We ran MS1 on cubic InCu<sub>4</sub>Sn (F-43m, no. 216) and found that its density of states within about 0.2 eV of the Fermi energy is 0.235 states/eV per atom.
We ran r2SCAN meta-GGA on the Mössbauer signal from 99Ru nuclei in hexagonal WRu<sub>7</sub> (P-6m2, no. 187) and found that its average isomer shift relative to Ru metal is 0.03 mm/s.
We ran PET-OMAD-S (machine-learned potential) on orthorhombic ordered ZnS<sub>0.25</sub>Se<sub>0.5</sub>Te<sub>0.25</sub> (Amm2, no. 38) and found that its arithmetic mean of the Voigt and Reuss shear moduli is 26.36 GPa, its aggregate Young's modulus Y (VRH) is 69.03 GPa, its highest Γ-point phonon frequency of the simulation cell is 280.3 cm⁻¹, its Hill-averaged Poisson ratio is 0.310, its longitudinal sound speed in the polycrystalline material is 4.269 km/s and its transverse elastic wave velocity in the polycrystal is 2.242 km/s.
When orthorhombic CaNiUS₃ (Cmcm, orthorhombic) is calculated with r2SCAN meta-GGA, the average electron effective mass is 4.90 m_e.